compound, theory, separation between the STH level and the top of the valence band [eV], self-trapped hole (STH) binding energy [eV]
B1 rubidium chloride, r²SCAN+rVV10, 2.88, 0.84